First-principles data

PtSeSO8 (Cm), +1.6% biaxial strain in the (010) plane, other dimensions held; HSE06+BSE; spectral position of the lowest-energy bright exciton 2.777 eV